Calculated properties

compound  space group  system  functional  remark  result
PuSbTe(100)  P4/nmm, no. 129  terminated by PuSbTe over PuSbTe  r²SCAN+rVV10  -  surface energy per unit area 1.00 J/m2
CeB2C  R-3m  -  r²SCAN  -  formation enthalpy -0.60 eV atom⁻¹
Ag2ScInO4  P-3m1, no. 164  v_Ag defect, in equilibrium with the host's decomposition products  r²SCAN with HSE06 band edges  -  defect formation energy ΔHD,q (q = 0, EF = EV) 2.36 eV; defect formation energy ΔHD,q (q = -1, EF = EV) 2.46 eV
NaAgZr2F11  P-1, no. 2  -  r²SCAN shifted to the HSE06 gap  -  principal refractive index at 589 nm (56° from b) 1.48; principal refractive index at 589 nm (39° from b) 1.55; index of refraction at 37° to the a-axis for a wavelength of 589 nm 1.58
Ba6PS4  Cmcm, no. 63  -  r²SCAN+rVV10  -  V/N 34.5 Å³/atom
Sr2HfZrO6  Fm-3m, no. 225  n-type conduction  r²SCAN + SOC  -  S at carrier concentration 1e+18 cm⁻³ and T = 900 K -672 μV K⁻¹; S at carrier concentration 1e+19 cm⁻³ and T = 900 K -474 μV K⁻¹; S at carrier concentration 1e+20 cm⁻³ and T = 900 K -282 μV K⁻¹; S at carrier concentration 1e+21 cm⁻³ and T = 900 K -124 μV K⁻¹
In2Ga5PSb6  R3m, no. 160  +2.4% uniaxial strain parallel to [0001]  CHGNet 0.3.0+D3(BJ) (machine-learned potential)  doubtful: it relaxed to a cell whose proportions differ from the given one's by over 8%  V/N 28.2 Å³/atom
Nb7Ge  Pm-3, no. 200  -  PBEsol  -  softest optical mode frequency at q = 0 (negative if unstable) 122.7 1/cm
Sr2TiIrO6  Fm-3m, no. 225  -  r²SCAN  -  mean Sr Bader volume 15.6 Å^3; mean Ti Bader volume 6.7 Å^3; mean Ir Bader volume 11.4 Å^3; mean O Bader volume 11.9 Å^3
BaSi6ON8  Imm2, no. 44  n-type conduction  r²SCAN + SOC  -  S at carrier concentration 1e+18 cm⁻³ and T = 600 K -714 μV K⁻¹; S at carrier concentration 1e+19 cm⁻³ and T = 600 K -516 μV K⁻¹; S at carrier concentration 1e+20 cm⁻³ and T = 600 K -322 μV K⁻¹; S at carrier concentration 1e+21 cm⁻³ and T = 600 K -146 μV K⁻¹
Ir (111)/A-type sesquioxide-structured La2O3 (0001)  -  -  r²SCAN+rVV10  -  interfacial separation 2.26 Å
Al4C2.625Si0.375  R-3m, no. 166  disordered solid solution  r²SCAN  The cell didn't keep the structure that is given, since its atoms lie 0.31 Å (rms) from their sites, so its values are those of a distorted form  ΔE_mix 112.5 meV/atom; Ω (regular solution model) 2.401 eV per shared site; ρ_calc 2.85 g cm⁻³; volume in excess of the Vegard's law prediction 0.2 %